| Crystal | Space group | Case | lab value | Theory | Remark | Result |
|---|---|---|---|---|---|---|
| AsFrZn | P$\bar{6}$m2, no. 187 | - | - | DFT-r2SCAN | - | elastic constant C44 13.18 GPa; Poisson's ratio (Hill average) 0.233; longitudinal speed of sound in a polycrystal 3.120 km/s; transverse speed of sound in a polycrystal 1.842 km/s; elastic Debye temperature 191.9 K |
| AgGaHg$_{2}$S$_{4}$ | I$\bar{4}$2m, no. 121 | Nd on the Hg site | - | DFT-HSE06 | 4f levels left out | transition level above valence band (+1/0) 1.19 eV; transition level below conduction band (+1/0) 0.00 eV |
| AmCaFeO$_{4}$ | Cmc2$_{1}$, no. 36 | - | - | r2SCAN+U | - | nearest neighbours (Fe–O) 1.96 Å; nearest neighbours (Ca–O) 2.23 Å; nearest neighbours (Am–O) 2.27 Å |
| Cs$_{2}$P$_{3}$ | Fmmm, no. 69 | - | - | r2SCAN+rVV10 | - | electron density of states mass 0.81 m_e; effective density of conduction states at 300 K 1.8e+19 per cm³; distance to the next conduction band 0.43 eV; hole mass 0.94 m_e; hole density of states mass 1.0 m_e; effective density of valence states at 300 K 2.6e+19 per cm³ |
| F$_{2}$KO$_{2}$P | Pnma, no. 62 | - | - | DFT-r2SCAN | - | mean Bader basin volume (K) 20.1 Å³; mean Bader basin volume (P) 2.9 Å³; mean Bader basin volume (O) 18.9 Å³; mean Bader basin volume (F) 15.8 Å³ |
| Hf$_{5}$Ru$_{6}$Zr | Cmmm, no. 65 | - | - | DFT-r2SCAN | - | absorption of a small sphere in water (400 to 700 nm) 11 μm²/μm³; absorption of a small sphere in water (700 to 1350 nm) 4.7 μm²/μm³ |
| Ba$_{3}$OSi | Imma, no. 74 | (121) facet, terminated by 2 Ba, with Ba beneath | - | r2SCAN+rVV10 | The ionisation energy lies outside the usual range, so it may be wrong | outer atoms move out from slab middle (Ba) -0.25 Å |
| Ag1 Ba1 Sc1 Se1 Te2 | Cmcm | Ag vacancy hopping, ion charge: 1, path: the easiest | - | r2SCAN+rVV10 on a learned potential's paths | - | migration barrier 0.93 eV |
| orthorhombic LaInO$_{3}$ (100) covered by fcc Pd (100) | - | - | - | r2SCAN+rVV10 | - | shortest distance across 2.02 Å; interface dipole 0.795 eV |
| InSbSSe2 | P3m1 | +3% shear strain between [11-20] and [1-100] | - | PET-OMAD-S+D3(BJ) (machine-learned potential) | - | lowest optical phonon at the zone centre (negative if imaginary) 45.71 cm⁻¹ |
| BrClNa$_{2}$Rb$_{2}$Sb$_{2}$Sn$_{2}$ | R3m, no. 160 | - | - | strained cells' levels (r2SCAN, without spin-orbit coupling) | - | electrons' deformation potential 2.1 eV |
| C2H6Br2SSe | P21/c | at 1 GPa | - | r2SCAN+D3(BJ) | without LO-TO splitting | highest zone-center phonon frequency 3188 cm⁻¹ |
| Rh$_{3}$Ru | Pm$\bar{3}$m, no. 221 | - | - | DFT-r2SCAN | - | absorption of a small sphere in water (400 to 700 nm) 5.9 μm²/μm³; absorption of a small sphere in water (700 to 1350 nm) 1.5 μm²/μm³ |
| O$_{6}$PbSn$_{2}$Zr | P4mm, no. 99 | - | - | DFT-HSE06 | - | theoretical band gap 2.74 eV |
| Sr2Cu(SeO3)2Cl2 | P21/c | - | - | DFT-r2SCAN | - | energy above hull 4 meV/atom; cohesive energy 4.25 eV/atom; density 4.42 g/cm³ |
| C$_{6}$H$_{4}$ClNO | P2$_{1}$, no. 4 | at 0.5 GPa | - | rVV10 | doubtful: it relaxed to a cell whose proportions differ from the given one's by over 8% | hole mass (harmonic mean over directions) 2.264 m_e |
| CuO$_{8}$S$_{2}$Sr | P$\bar{1}$, no. 2 | - | - | DFT-r2SCAN | - | energy above hull 39 meV/atom; cohesive energy 4.64 eV/atom; density 4.03 g/cm³ |
| willemite-type GeO$_{4}$Zn$_{2}$ | - | -3% uniaxial strain along [0001], other dimensions held | unstrained GeO4Zn2 (R-3): band gap = 4.68 eV | r2SCAN-L | - | theoretical smallest direct gap 2.403 eV |
| tetragonal perovskite O$_{3}$PbTi | - | - | - | evGW0@r2SCAN | - | theoretical smallest direct gap 4.030 eV |
| CaGeZn | P6$_{3}$/mmc, no. 194 | dilute solid solution of niobium | - | DFT-r2SCAN | it replaces Ca; with a chemical potential of -1.78 eV for the replaced atom | heat of solution from its element 1.18 eV |
| HfNb$_{2}$Ta | Fm$\bar{3}$m, no. 225 | - | - | DFT-r2SCAN | - | colour CIELAB (L*) 73; colour CIELAB (a*) 17; colour CIELAB (b*) 5; colour CIELAB (C*) 18 |
| orthorhombic GeSe (100) covered by rhombohedral Ba$_{2}$NF (0001) | - | - | - | r2SCAN+rVV10 | - | work of separation 0.45 J/m²; shortest distance across 2.24 Å; interface dipole -0.83 eV |
| Li$_{6}$Nb$_{2}$O$_{7}$ | P$\bar{1}$, no. 2 | (1$\bar{2}$0) facet, Li-terminated, with Li$_{4}$Nb$_{2}$O$_{7}$ beneath, from the bulk band edges | - | DFT-HSE06 | - | surface ionization energy 3.01 eV |
| Ag$_{3}$PdSb$_{4}$Sr$_{2}$ | P$\bar{4}$m2, no. 115 | - | - | r2SCAN+rVV10 | - | volume 25.1 Å³ per atom |